Simulation summary

In₂ThBr₆ (C2/c) by HSE -> calculated minimum vertical gap between the valence and conduction bands 3.61 eV, calculated band gap with SOC 3.50 eV
Tl4Cu11Sn3O18 (C2/m) by r2SCAN+U+rVV10 -> calculated minimum vertical gap between the valence and conduction bands 1.27 eV
GdHBrCl (P3̄m1) by r2SCAN+rVV10 -> calculated minimum vertical gap between the valence and conduction bands 3.50 eV
Tl₅AsS₄Cl₂ (Amm2) by HSE -> calculated minimum vertical gap between the valence and conduction bands 2.07 eV, calculated band gap with SOC 1.82 eV, calculated direct gap Eg,dir with spin-orbit coupling included 1.97 eV